Simulation summary

Crystal  Space group  System  Method  Result  measured
C2H18CdN2O12S2  P-1  -  r2SCAN + SOC  valence spin splitting 0.00 meV; valence spin splitting coefficient α 0.00 eV Å; conduction spin splitting 0.00 meV; conduction spin splitting coefficient α 0.00 eV Å  -
BiFrLi2  Pmmn  -  r2SCAN+rVV10  hole mass (along a) 0.17 m_e; hole mass (along b) 0.67 m_e; hole mass (along c) 45 m_e  -
NaCaBiMoO6  P21  -  derived from HSE06, and from the study of self-trapping (r2SCAN, with the carrier's self-interaction removed), with any spin-orbit correction  calculated band gap, with any spin-orbit shift, less the depth of the self-trapped electron's level 1.74 eV  -
α-Ta  -  -1% biaxial strain in the (111) plane  MS-B86bl  density of states within about 0.2 eV of the Fermi level 1.323 states/eV per atom; mean Fermi velocity 6.107 10⁵ m/s; Drude plasma energy (mean over directions) 9.213 eV; Drude plasma energy (in the basal plane) 9.215 eV; Drude plasma energy (along c) 9.209 eV; resistivity times mean free path, ρλ (mean over directions) 4.099 10⁻¹⁶ Ω m²  unstrained Ta (Im-3m): plasma energy = 6.2 eV
I4PbSr  P2/m  -  r2SCAN+rVV10  electrons per atom (filled shells, Pb 6s) 2.0; band centre from the valence band top (filled shells, Pb 6s) -6.70 eV; electrons per atom (filled shells, Pb 6p) 1.6; electrons per atom (filled shells, I 5p) 5.5; band centre from the valence band top (filled shells, I 5p) -1.31 eV  -
(110)-oriented CuGdS2 surface  P21/c  9.3 Å film  DFT-PBEsol  surface ionization energy 4.62 eV  -
Fe15Pd  Pm-3m  -  DFT-r2SCAN  field gradient Vzz (Pd) 0.00 ×10²¹ V/m²  -
CaIn2SnTe4  P2/m  -  r2SCAN+rVV10  rms displacement along one axis at 0 K (Ca) 0.056 Å; rms displacement along one axis at 0 K (In) 0.048 Å; rms displacement along one axis at 0 K (Sn) 0.047 Å; rms displacement along one axis at 0 K (Te) 0.043 Å  -